Calculated properties

At the r2SCAN + SOC level, CaCdGe [P-62m] (remark: The undoped crystal's own electrons and holes change the coefficient by 10 μV/K or more up to 10²⁰ per cm³ at 300 K, up to 10²⁰ at 600 K and up to 10²⁰ at 900 K, and the second set's often at heavier doping and lower temperature too. Those values, of which some even have their sign reversed, hang on the overlap, and on giving electrons and holes the same relaxation time. r2SCAN can close a real gap. HSE06 gives these bands no gap) shows a undoped Seebeck coefficient (300 K) of -21 μV/K, a undoped Seebeck coefficient (600 K) of -65 μV/K and a undoped Seebeck coefficient (900 K) of -80 μV/K.
According to HSE06 + SOC, SbTe [P-3m1] has a undoped Seebeck coefficient (300 K) of 81 μV/K and a undoped Seebeck coefficient (600 K) of 60 μV/K.
According to HSE06 + SOC, AlSnSe [R-3m] has a undoped Seebeck coefficient (a, 900 K) of -27 μV/K, a undoped Seebeck coefficient (c, 600 K) of -64 μV/K and a undoped Seebeck coefficient (c, 900 K) of -91 μV/K.
At the r2SCAN + SOC level, YbMgNiH4 [P2_13] (remark: The undoped crystal's own electrons and holes change the coefficient by 10 μV/K or more up to 10²⁰ per cm³ at 300 K, up to 10²¹ at 600 K and up to 10²¹ at 900 K, and the second set's often at heavier doping and lower temperature too. Those values, of which some even have their sign reversed, hang on the gap, and on giving electrons and holes the same relaxation time. r2SCAN usually makes a gap too narrow. HSE06 gives these bands a gap of 1.86 eV; The holes are so heavy that they may hop rather than move in bands, which the calculation assumes) shows a undoped Seebeck coefficient (300 K) of -678 μV/K, a undoped Seebeck coefficient (600 K) of -347 μV/K and a undoped Seebeck coefficient (900 K) of -235 μV/K.
According to HSE06 + SOC, zincblende GeSi has a undoped Seebeck coefficient (600 K) of -71 μV/K and a undoped Seebeck coefficient (900 K) of -39 μV/K.
At the HSE06 + SOC level, Ba2SrCaSb2O [Immm] shows a undoped Seebeck coefficient (600 K) of -43 μV/K and a undoped Seebeck coefficient (900 K) of -47 μV/K.
According to HSE06 + SOC, BaAgAuSe2 [Cmme] has a undoped Seebeck coefficient (a, 600 K) of 689 μV/K, a undoped Seebeck coefficient (a, 900 K) of 474 μV/K, a undoped Seebeck coefficient (b, 600 K) of -334 μV/K, a undoped Seebeck coefficient (b, 900 K) of -290 μV/K, a undoped Seebeck coefficient (c, 600 K) of -595 μV/K and a undoped Seebeck coefficient (c, 900 K) of -462 μV/K.
At the r2SCAN + SOC level, Ag2ZnSiO4 [I-4] (remark: The undoped crystal's own electrons and holes change the coefficient by 10 μV/K or more up to 10¹⁸ per cm³ at 600 K and up to 10¹⁹ at 900 K, and the second set's often at heavier doping and lower temperature too. Those values, of which some even have their sign reversed, hang on the gap, and on giving electrons and holes the same relaxation time. r2SCAN usually makes a gap too narrow. HSE06 gives these bands a gap of 2.06 eV) shows a undoped Seebeck coefficient (600 K) of -583 μV/K and a undoped Seebeck coefficient (900 K) of -399 μV/K.
According to HSE06 + SOC, Ca3Al2P4 [C2/c] has a undoped Seebeck coefficient (best conducting, 900 K) of 466 μV/K.
According to HSE06 + SOC, GeSbTe3 [R-3] has a undoped Seebeck coefficient (a, 300 K) of -470 μV/K, a undoped Seebeck coefficient (a, 600 K) of -217 μV/K, a undoped Seebeck coefficient (a, 900 K) of -147 μV/K, a undoped Seebeck coefficient (c, 600 K) of 102 μV/K and a undoped Seebeck coefficient (c, 900 K) of 101 μV/K.
According to HSE06 + SOC, AgCd2GaTe4 [I-42m] has a undoped Seebeck coefficient (600 K) of -668 μV/K and a undoped Seebeck coefficient (900 K) of -426 μV/K.
According to r2SCAN + SOC, MgCd3Te4 [Amm2] has a undoped Seebeck coefficient (900 K) of -493 μV/K.